compound & space group & functional & result \\
\hline
RuNi₃Sc₄ & P4/mmm & r²SCAN & principal EFG component Vzz at the Ru site 4.93 ×10²¹ V/m²; ηQ(Ru) 0.00; Ru quadrupolar coupling constant CQ (absolute value) 54.8 MHz; highest ν_NQR(Ru) 16.4 MHz \\
NaN₄H₁₂B & Cc & r²SCAN & principal EFG component Vzz at the Na site -0.74 ×10²¹ V/m²; ηQ(Na) 0.17; Na quadrupolar coupling constant CQ (absolute value) 1.87 MHz; highest ν_NQR(Na) 0.939 MHz; principal EFG component Vzz at the B site 0.09 ×10²¹ V/m²; ηQ(B) 0.52 \\
YbLiP₄O₁₂ & C2/c & r²SCAN & principal EFG component Vzz at the Li site -0.179 ×10²¹ V/m²; ηQ(Li) 0.33; Li quadrupolar coupling constant CQ (absolute value) 0.173 MHz; highest ν_NQR(Li) 0.088 MHz \\
NiTbC₂ & Amm2 & r²SCAN & principal EFG component Vzz at the Ni site -0.97 ×10²¹ V/m²; ηQ(Ni) 0.98; Ni quadrupolar coupling constant CQ (absolute value) 3.79 MHz; highest ν_NQR(Ni) 2.18 MHz; principal EFG component Vzz at the C site -2.89 ×10²¹ V/m²; ηQ(C) 0.28 \\
La₆GeAs₃S₂ & C2/m & r2SCAN+rVV10 & principal EFG component Vzz at the S site 0.61 ×10²¹ V/m²; ηQ(S) 0.66; S quadrupolar coupling constant CQ (absolute value) 1.02 MHz; highest ν_NQR(S) 0.546 MHz \\
Sn₂PdZr₆ & P-62m & r²SCAN & principal EFG component Vzz at the Pd site 18.9 ×10²¹ V/m²; ηQ(Pd) 0.00; Pd quadrupolar coupling constant CQ (absolute value) 302 MHz; highest ν_NQR(Pd) 90.5 MHz; principal EFG component Vzz at the Sn site 13.7 ×10²¹ V/m²; ηQ(Sn) 0.00 \\
ScZr2Ni4Ge2Si2 & Immm & r²SCAN & principal EFG component Vzz at the Sc site -0.26 ×10²¹ V/m²; ηQ(Sc) 0.75; Sc quadrupolar coupling constant CQ (absolute value) 1.36 MHz; highest ν_NQR(Sc) 0.273 MHz; principal EFG component Vzz at the Zr site -5.03 ×10²¹ V/m²; ηQ(Zr) 0.73 \\
KNiC₂O₆ & R-3 & r2SCAN+U & principal EFG component Vzz at the K site -3.58 ×10²¹ V/m²; ηQ(K) 0.00; K quadrupolar coupling constant CQ (absolute value) 5.21 MHz; highest ν_NQR(K) 2.61 MHz; principal EFG component Vzz at the Ni site 0.06 ×10²¹ V/m²; ηQ(Ni) 0.00 \\
Ta3Nb2W3 & Immm & r²SCAN & principal EFG component Vzz at the Nb site 1.05 ×10²¹ V/m²; ηQ(Nb) 0.60; Nb quadrupolar coupling constant CQ (absolute value) 8.15 MHz; highest ν_NQR(Nb) 1.32 MHz \\
Ga₄RhNiSr₂ & Amm2 & r²SCAN & principal EFG component Vzz at the Ni site -2.81 ×10²¹ V/m²; ηQ(Ni) 0.95; Ni quadrupolar coupling constant CQ (absolute value) 11.0 MHz; highest ν_NQR(Ni) 6.29 MHz; principal EFG component Vzz at the Rh site 6.53 ×10²¹ V/m²; ηQ(Rh) 0.32 \\
ZrNi₂Si & P6₃/mmc & r²SCAN & principal EFG component Vzz at the Ni site -0.26 ×10²¹ V/m²; ηQ(Ni) 0.00; Ni quadrupolar coupling constant CQ (absolute value) 1.03 MHz; highest ν_NQR(Ni) 0.517 MHz; principal EFG component Vzz at the Zr site -4.89 ×10²¹ V/m²; ηQ(Zr) 0.00 \\
ZnPd₃Sr₃ & Cmcm & r²SCAN & principal EFG component Vzz at the Zn site 7.96 ×10²¹ V/m²; ηQ(Zn) 0.71; Zn quadrupolar coupling constant CQ (absolute value) 23.5 MHz; highest ν_NQR(Zn) 6.52 MHz \\
Pt₃NbCa₂Si₄ & P-4m2 & r²SCAN & principal EFG component Vzz at the Ca site 0.85 ×10²¹ V/m²; ηQ(Ca) 0.64; Ca quadrupolar coupling constant CQ (absolute value) 0.839 MHz; highest ν_NQR(Ca) 0.172 MHz; principal EFG component Vzz at the Nb site 2.36 ×10²¹ V/m²; ηQ(Nb) 0.00 \\
PdNi₃O & Pm-3m & r²SCAN & principal EFG component Vzz at the Ni site 6.48 ×10²¹ V/m²; ηQ(Ni) 0.00; Ni quadrupolar coupling constant CQ (absolute value) 25.4 MHz; highest ν_NQR(Ni) 12.7 MHz; principal EFG component Vzz at the Pd site 0.00 ×10²¹ V/m²; principal EFG component Vzz at the O site 0.00 ×10²¹ V/m² \\
CrBi₆O₁₂ & R-3 & r²SCAN & principal EFG component Vzz at the Bi site -24.6 ×10²¹ V/m²; ηQ(Bi) 0.73; Bi quadrupolar coupling constant CQ (absolute value) 251 MHz; highest ν_NQR(Bi) 40.0 MHz; principal EFG component Vzz at the Cr site 0.46 ×10²¹ V/m²; ηQ(Cr) 0.00 \\
Ru₂NiBa₃O₉ & P-3m1 & r2SCAN+U & principal EFG component Vzz at the Ni site 0.047 ×10²¹ V/m²; ηQ(Ni) 0.00; Ni quadrupolar coupling constant CQ (absolute value) 0.185 MHz; highest ν_NQR(Ni) 0.092 MHz; principal EFG component Vzz at the Ru site -0.76 ×10²¹ V/m²; ηQ(Ru) 0.00 \\
Pd₆Ni₂V & C2/m & r²SCAN & principal EFG component Vzz at the V site 1.74 ×10²¹ V/m²; ηQ(V) 0.22; V quadrupolar coupling constant CQ (absolute value) 2.19 MHz; highest ν_NQR(V) 0.466 MHz; principal EFG component Vzz at the Ni site 3.02 ×10²¹ V/m²; ηQ(Ni) 0.25 \\
RhZr₄ & I4/m & r²SCAN & principal EFG component Vzz at the Zr site 4.07 ×10²¹ V/m²; ηQ(Zr) 0.20; Zr quadrupolar coupling constant CQ (absolute value) 17.3 MHz; highest ν_NQR(Zr) 5.16 MHz; principal EFG component Vzz at the Rh site 1.89 ×10²¹ V/m²; ηQ(Rh) 0.00 \\
InRbCsBr₃ & Cmmm & r2SCAN+rVV10 & principal EFG component Vzz at the Cs site 0.68 ×10²¹ V/m²; ηQ(Cs) 0.82; Cs quadrupolar coupling constant CQ (absolute value) 0.057 MHz; highest ν_NQR(Cs) 0.011 MHz; principal EFG component Vzz at the Rb site -0.39 ×10²¹ V/m²; ηQ(Rb) 0.86 \\
V₂CdO₄ & I4₁/a & r2SCAN+U & principal EFG component Vzz at the O site 1.17 ×10²¹ V/m²; ηQ(O) 0.92; O quadrupolar coupling constant CQ (absolute value) 0.727 MHz; highest ν_NQR(O) 0.195 MHz \\
NiTlSO₄ & P2₁/m & r2SCAN+U & principal EFG component Vzz at the S site 1.04 ×10²¹ V/m²; ηQ(S) 0.96; S quadrupolar coupling constant CQ (absolute value) 1.74 MHz; highest ν_NQR(S) 0.993 MHz \\
Th₂CmO₆ & P-3m1 & r²SCAN & principal EFG component Vzz at the Th site 3.04 ×10²¹ V/m²; ηQ(Th) 0.00; Th quadrupolar coupling constant CQ (absolute value) 229 MHz; highest ν_NQR(Th) 68.6 MHz \\
Pd8GeP2 & C2/m & r²SCAN & principal EFG component Vzz at the Ge site 7.17 ×10²¹ V/m²; ηQ(Ge) 0.11; Ge quadrupolar coupling constant CQ (absolute value) 34.0 MHz; highest ν_NQR(Ge) 5.66 MHz; principal EFG component Vzz at the P site 2.33 ×10²¹ V/m²; ηQ(P) 0.36 \\
In₃AgRh₂Y₃ & P-62m & r²SCAN & principal EFG component Vzz at the In site -8.12 ×10²¹ V/m²; ηQ(In) 0.52; In quadrupolar coupling constant CQ (absolute value) 152 MHz; highest ν_NQR(In) 24.7 MHz \\